{"formula": "monoclinic K₂TlCeS₄", "sg": "P2/m", "xc": "r²SCAN+rVV10", "field gradient Vzz (Tl) [×10²¹ V/m²]": 10.2, "field gradient's asymmetry (Tl)": 0.47}
{"formula": "rhombohedral HfZr₂NbZn₈", "sg": "R3m", "xc": "DFT-r2SCAN", "field gradient Vzz (Hf) [×10²¹ V/m²]": 4.84, "field gradient's asymmetry (Hf)": 0.00, "quadrupole coupling size (Hf) [MHz]": 394, "highest NQR line (Hf) [MHz]": 84.5, "field gradient Vzz (Nb) [×10²¹ V/m²]": 4.31, "field gradient's asymmetry (Nb)": 0.00}
{"formula": "Rh2RuIrSe8", "sg": "P2/m", "xc": "DFT-r2SCAN", "field gradient Vzz (Rh) [×10²¹ V/m²]": 4.89, "field gradient's asymmetry (Rh)": 0.57, "field gradient Vzz (Ru) [×10²¹ V/m²]": -5.74, "field gradient's asymmetry (Ru)": 0.78, "quadrupole coupling size (Ru) [MHz]": 63.8, "highest NQR line (Ru) [MHz]": 17.5}
{"formula": "CaMg2In5", "sg": "I4/mmm", "xc": "DFT-r2SCAN", "field gradient Vzz (Ca) [×10²¹ V/m²]": 0.60, "field gradient's asymmetry (Ca)": 0.00, "quadrupole coupling size (Ca) [MHz]": 0.594, "highest NQR line (Ca) [MHz]": 0.127, "field gradient Vzz (Mg) [×10²¹ V/m²]": 0.06, "field gradient's asymmetry (Mg)": 0.00}